According to r2SCAN+rVV10, C7H14O6P2 (C2/c) has a formation enthalpy of -0.65 eV per atom. At the SCAN level, Fe3CoNi4 (P4/mmm) (remark: doubtful: it includes the strain energy of another functional's geometry) shows a formation enthalpy of -0.12 eV per atom. According to r2SCAN+rVV10, Co2FeRuS5 (I-4) has a formation enthalpy of -0.51 eV per atom. At the DFT-r2SCAN level, the random-alloy phase of LaSc0.25Rh0.75O3 (Pnma) shows a formation enthalpy of -2.75 eV per atom. According to rMS-RPBEl, VReS3Te (P3m1) (remark: doubtful: it includes the strain energy of another functional's geometry) has a formation enthalpy of -0.36 eV per atom. According to SOGGA, RaCaSe2 (R-3m) has a formation enthalpy of -1.87 eV per atom. At the DFT-HSE06 level, Hf3Ga (Pm-3n) (remark: doubtful: it includes the strain energy of another functional's geometry) shows a formation enthalpy of -0.18 eV per atom. At the DFT-PBEsol level, Bi6WO12 (R-3) shows a formation enthalpy of -1.53 eV per atom. According to DFT-r2SCAN, Mo5As4 (I4/m) has a formation enthalpy of -0.32 eV per atom. According to r2SCAN+SOC, rock-salt InSe (remark: doubtful: it includes the strain energy of another functional's geometry) has a formation enthalpy of -0.54 eV per atom. In experiments on InSe (phase not stated), the formation enthalpy is -118 kJ/mol (298.15 K). According to DFT-r2SCAN, Ti5Co4Cu (P4/mmm) has a formation enthalpy of -0.33 eV per atom. According to DFT-r2SCAN, MgAu2Se4 (I4_1/a) has a formation enthalpy of -0.45 eV per atom.